Within r2SCAN+rVV10, orthorhombic RaBaSiS₄ [Pnma] is found to have a unit cell volume (28 atoms) of 753.8 Å³ and a volume per atom of 26.92 Å³. Within SevenNet-0 (machine-learned potential), FePtMn2Ni4 [Amm2] is found to have a cell volume (16 atoms) of 189.3 Å³ and a volume per atom of 11.83 Å³. orthorhombic Lu₂Sc₂Ni₂C₅ [Pmm2] was studied in r2SCAN meta-GGA, where its unit-cell volume (11 atoms) equals 137.1 Å³ and its volume per atom equals 12.46 Å³. Within BEEF-vdW, orthorhombic Hf₃Co₂Pt₂Si₅ [Pmm2] is found to have a unit cell volume of 202.0 Å³ and a number of formula units Z of 1. monoclinic NaLi₂Y₃S₆ [C2/m] was studied in HSE06 hybrid DFT, where its cell volume equals 507.1 Å³, its number of atoms in the cell equals 24 and its volume per atom equals 21.13 Å³. orthorhombic ordered MnCoHf₀.₅Zr₀.₅Si₂ [C222] was studied in DFT (PBEsol), where its conventional cell volume equals 269.4 Å³ and its number of atoms in the cell equals 20. tetragonal MnNi₇Bi₂As₂ [I4/mmm] was studied in r2SCAN meta-GGA, where its unit cell volume (24 atoms) equals 378.5 Å³ and its volume per atom equals 15.77 Å³. TaNb2C3 [C2/m] was studied in r2SCAN meta-GGA, where its volume of the conventional unit cell (Z = 4) equals 269.0 Å³. Within r2SCAN meta-GGA, tetragonal MnCo₃Ga₄ [P4/mmm] (remark: doubtful: the cells may be in different spin or electronic states, so their differences needn't come from the stated change) is found to have a volume of the unit cell (Z = 1) of 97.69 Å³. tetragonal CuAlI₄ [I-4] was studied in r2SCAN+rVV10, where its volume of the conventional unit cell (Z = 2) equals 424.1 Å³ and its volume per atom equals 35.34 Å³. Within DFT (PBEsol), monoclinic ordered Sc₃Hf₀.₅Zr₀.₅O₆ [Pm] is found to have a volume of the conventional unit cell (20 atoms) of 217.0 Å³. Within PET-OMAD-S+D3(BJ) (machine-learned potential), trigonal MgZn₃O₄ [P3m1] is found to have a unit cell volume of 92.90 Å³, a number of formula units Z of 1 and a volume per atom of 11.61 Å³. ScAs3Se6 [R3m] was studied in PET-OMAD-S+D3(BJ) (machine-learned potential), where its unit cell volume (hexagonal axes, 30 atoms) equals 641.9 Å³. Within DFT (PBEsol), Pd5Au [Cmmm] is found to have a unit cell volume of 179.1 Å³, a number of formula units Z of 2 and a volume per atom of 14.93 Å³. Within HSE06+D3, cubic ordered In₀.₇₅Al₁.₂₅O₃ [Ia-3d] is found to have a cell volume (160 atoms) of 1616 Å³. cubic Ti₄Ir₃PtGe₄ [P-43m] was studied in DFT (PBEsol), where its volume of the unit cell (12 atoms) equals 205.5 Å³.